Calculated properties

Calculations on CoIrSe3 in P21/c with r2SCAN+rVV10 yield a unit cell volume of 342.0 Å³, a number of formula units Z of 4 and a volume per atom of 17.10 Å³.